crystal  space group  functional  interband ε2 (3 eV)  interband ε2 (5 eV)
orthorhombic V$_{6}$W$_{5}$Ru  #71  r2SCAN  23  18
hexagonal ScBi  #194  r2SCAN+rVV10  13  9.8